Crystal  Symmetry  Method  Result
Y2Fe3Si5  P4/mnc  r2SCAN  elastic shear modulus 107 GPa; E-modulus 256 GPa; Poisson's coefficient ν 0.19; mass per unit volume 5.52 g/cm^3; incompressibility K 139 GPa; A_U 0.13
Zr₂Y₂N₃  R3̄m, no. 166  PBEsol  elastic shear modulus 57 GPa; E-modulus 151 GPa
AlPtCoTi  F4̄3m, no. 216  r2SCAN  elastic shear modulus 90.3 GPa; E-modulus 234 GPa; Poisson's coefficient ν 0.29; mass per unit volume 9.78 g/cm^3; incompressibility K 189 GPa; A_U 0.99
HfMoP  P-62m  r2SCAN  elastic shear modulus 128 GPa; E-modulus 321 GPa; Poisson's coefficient ν 0.25; mass per unit volume 10.8 g/cm^3; incompressibility K 216 GPa; A_U 0.06
Hg2SiF5  Cm  r2SCAN+rVV10  elastic shear modulus 6.3 GPa; E-modulus 17.4 GPa; Poisson's coefficient ν 0.37; mass per unit volume 6.27 g/cm^3; incompressibility K 17.3 GPa; A_U 7.0
Ba₈Zn₇PtC₈O₂₄F₁₆  Pm, no. 6  r2SCAN  elastic shear modulus 32 GPa; E-modulus 82 GPa
CuPt₅Mn₂  I4/mmm, no. 139  r2SCAN  elastic shear modulus 94.5 GPa; E-modulus 247 GPa; Poisson's coefficient ν 0.31; mass per unit volume 16.4 g/cm^3; incompressibility K 215 GPa; A_U 0.46
ZrRhGe  Pnma  r2SCAN  elastic shear modulus 86.6 GPa; E-modulus 223 GPa; Poisson's coefficient ν 0.29; mass per unit volume 8.84 g/cm^3; incompressibility K 178 GPa; A_U 0.15
C₅H₈N₂O₃  P2₁, no. 4  r2SCAN+rVV10  elastic shear modulus 7.5 GPa; E-modulus 20.1 GPa; Poisson's coefficient ν 0.33; mass per unit volume 1.64 g/cm^3; incompressibility K 18.2 GPa; A_U 3.0
CrMn₃Se₆  R3̄, no. 148  r2SCAN  elastic shear modulus 26.3 GPa; E-modulus 67.3 GPa; Poisson's coefficient ν 0.28; mass per unit volume 5.44 g/cm^3; incompressibility K 50.4 GPa; A_U 0.18
Ti₂ZrScAs₂  I4mm, no. 107  r2SCAN  elastic shear modulus 79 GPa; E-modulus 196 GPa
Ni₂MgO₄  Cmcm, no. 63  r2SCAN+U  elastic shear modulus 88.0 GPa; E-modulus 229 GPa; Poisson's coefficient ν 0.30; mass per unit volume 5.47 g/cm^3; incompressibility K 191 GPa; A_U 0.46
C14 Fe₂Sc  -  r2SCAN  elastic shear modulus 55 GPa; E-modulus 142 GPa
Mg₃CaO₄  Pm3̄m, no. 221  r2SCAN  elastic shear modulus 111 GPa; E-modulus 267 GPa
Ga₂PdRu  P4/mmm, no. 123  r2SCAN  elastic shear modulus 73.1 GPa; E-modulus 195 GPa; Poisson's coefficient ν 0.33; mass per unit volume 10.4 g/cm^3; incompressibility K 195 GPa; A_U 0.10
Ba6NiPdAu2  R3  r2SCAN  elastic shear modulus 9.1 GPa; E-modulus 23.8 GPa; Poisson's coefficient ν 0.31; mass per unit volume 5.56 g/cm^3; incompressibility K 21.4 GPa; A_U 0.12